compound  symmetry  system  method  remark  net magnetization [Bohr magnetons per atom]
Ag$_{2}$CuSbS$_{4}$  I$\bar{4}$2m  -  r2SCAN  -  0.00
Ca$_{2}$YRuO$_{6}$  Pc  -  r2SCAN  -  0.00
La$_{2}$EuRhPt$_{2}$Pb$_{3}$  Amm2  -  r2SCAN  -  0.00
MgBe$_{2}$H$_{6}$  P2$_{1}$  -  r2SCANh  -  0.00
WCrSi$_{4}$C$_{6}$  P3m1  under biaxial strain of +2.4% in the (0001) plane  MS0  -  0.17
CuSnO$_{2}$  C2/m  under biaxial strain of -3% in the (010) plane  HSE06+D3(BJ)  -  0.00
PrNi$_{5}$  P6/mmm  under biaxial strain of +0.8% in the (0001) plane  MGGAC  doubtful  0.63
Mn$_{7}$As$_{3}$  C2  -  r2SCAN+rVV10  -  0.03
Fe$_{5}$Sb$_{4}$  Imm2  -  r2SCAN  -  1.32
Pd$_{2}$Au$_{2}$H  I4/mmm  -  r2SCAN  -  0.00
CaZr$_{3}$ON$_{3}$  Pm$\bar{3}$m  -  r2SCAN  -  0.00
zircon-type LuCrO$_{4}$  -  -  r2SCAN  -  0.17
aluminum selenate  R$\bar{3}$  -  HSE06  -  0.00
Co(PO$_{4}$)(OH)  P$\bar{1}$  -  r2SCAN+U  -  0.00
SrMg$_{3}$SiN$_{4}$  P4$_{2}$/m  -  r2SCANh  -  0.00
TaNi$_{3}$  P2$_{1}$/m  -  RPBE  -  0.00